DFT results

crystal	symmetry	functional	polycrystalline longitudinal sound velocity [km s⁻¹]	polycrystalline transverse sound velocity [km s⁻¹]	Debye temperature from elastic wave velocities [K]
ZrSeTe	F-43m, no. 216	r²SCAN	3.313	1.888	201.2